Crystal; Symmetry; Case; Functional; Lattice thermal conductivity (kL) [W/mK]; Lattice thermal conductivity without isotope scattering [W/mK]; Lattice thermal conductivity at a crystallite size of 100 nm [W/mK]; Thermal diffusivity of the lattice [mm²/s]; Isochoric heat capacity per unit volume [MJ/(m³ K)]; Heat-capacity-weighted anharmonic linewidth-to-frequency ratio in percent; experimental value
RbV(SO4)2; R-3, No. 148; T = 300 K; r2SCAN+U; 2.2; 2.2; 1.9; 1.1; 1.94; 3.3; -
lonsdaleite Ge; -; T = 300 K; r2SCAN; 50; 57; 18; 30; 1.68; 0.44; Ge (diamond, Fd-3m): thermal conductivity = 58.6 W/(m K)